Simulation summary

We ran r2SCAN+D3(BJ) on monoclinic Ba5SrS3I6 (space group Cm) and found that its unit-cell volume is 1254 Å³ and its number of atoms in the cell is 30. When delta-HfN is calculated with revPBE, the conventional cell volume (8 atoms) is 94.73 Å³ and the volume per atom is 11.84 Å³. We ran PET-MAD-S 1.6 (machine-learned potential) on fcc Zr and found that its unit cell volume is 94.50 Å³ and its number of atoms in the cell is 4. We ran PET-MAD-S 1.6 (machine-learned potential) on rhombohedral ordered PdSn0.75Si0.25 (space group R3) and found that its unit cell volume (hexagonal axes) is 428.8 Å³ and its number of atoms in the cell is 24. We ran DFT-r2SCAN on tetragonal InAl4P2As3 (space group I-4m2) and found that its volume of the conventional unit cell is 457.9 Å³ and its number of formula units Z is 2. We ran DFT-r2SCAN on tetragonal Mn4FeIr3 (space group I4/mmm) and found that its volume of the unit cell (16 atoms) is 215.9 Å³. We ran MACE-MPA-0 (machine-learned potential) on orthorhombic HfTi2SiO8 (space group Pmmn) and found that its conventional cell volume (Z = 2) is 250.1 Å³. When tetragonal ScNbO4 (space group P-4m2) is calculated with MACE-MPA-0 (machine-learned potential), the unit cell volume is 65.29 Å³, the number of atoms in the cell is 6 and the volume per atom is 10.88 Å³. We ran DFT-PBEsol on InGaNSb (space group P3m1) and found that its volume of the conventional unit cell (Z = 1) is 85.67 Å³ and its volume per atom is 21.42 Å³. When rhombohedral Ba2Mg3In (space group R-3m) is calculated with DFT-PBEsol, the unit cell volume (hexagonal axes) is 562.3 Å³ and the number of formula units Z is 3. We ran DFT-PBEsol on orthorhombic La2YAl3O9 (space group Cmmm) and found that its unit-cell volume is 313.9 Å³, its number of formula units Z is 2 and its volume per atom is 10.46 Å³. We ran HISS on tetragonal MgGeBi2 (space group I-42d) and found that its volume of the conventional unit cell (16 atoms) is 539.7 Å³. When IrB (space group P63/mmc) is calculated with HSEsol, the unit cell volume (4 atoms) is 40.55 Å³ and the volume per atom is 10.14 Å³. When orthorhombic AuAg4 (space group Ccce) is calculated with DFT-PBEsol, the conventional cell volume (Z = 4) is 373.0 Å³ and the volume per atom is 18.65 Å³. When φ-AgIn2 (space group I4/mcm) is calculated with DFT-PBEsol, the volume of the unit cell (Z = 4) is 261.3 Å³. We ran MACE-MPA-0 (machine-learned potential) on beta-FeB (space group Pnma) and found that its volume of the conventional unit cell (8 atoms) is 67.25 Å³. When HfCl4 (space group P2/c) is calculated with PBE+D3(BJ), the cell volume V (Z = 2) is 269.8 Å³ and the volume per atom is 26.98 Å³. We ran DFT-r2SCAN on hexagonal CaPdP (space group P63/mmc) and found that its unit cell volume (6 atoms) is 119.7 Å³. We ran DFT-PBEsol on Heusler MnCo2Si (space group Fm-3m) and found that its conventional cell volume is 171.8 Å³ and its number of formula units Z is 4. We ran r2SCAN+U on monoclinic Na2Ni3O6 (space group C2/m) and found that its conventional cell volume is 227.9 Å³ and its number of formula units Z is 2. When tetragonal Ca2Cu (space group I4/mmm) is calculated with DFT-PBEsol, the unit cell volume (6 atoms) is 163.4 Å³. When tetragonal ZrVGe (space group P4/nmm) is calculated with DFT-r2SCAN, the volume of the conventional unit cell is 101.1 Å³ and the number of atoms in the cell is 6. When monoclinic ZnSnO3 (space group C2/m) is calculated with DFT-PBE, the conventional cell volume is 255.8 Å³, the number of atoms in the cell is 20 and the volume per atom is 12.79 Å³. When trigonal Li3CeBi2 (space group P-3m1) is calculated with MACE-MPA-0 (machine-learned potential), the cell volume (Z = 1) is 143.1 Å³ and the volume per atom is 23.86 Å³.